* V3Pt5 [Cmmm]: PBEsol+DMFT electronic heat capacity coefficient γ 26.744 mJ/(mol K²)
* Zr2Rh2Au [P4/mbm], (1 0 0) face, film thickness 3.7 Å: PBEsol+DMFT electronic heat capacity coefficient γ 19.615 mJ/(mol K²)
* NiCu2 [P-62m]: PBEsol+DMFT electronic heat capacity coefficient γ 5.940 mJ/(mol K²)
* Ti3Pd3GeSi2 [P-62m]: PBEsol+DMFT electronic heat capacity coefficient γ 13.869 mJ/(mol K²)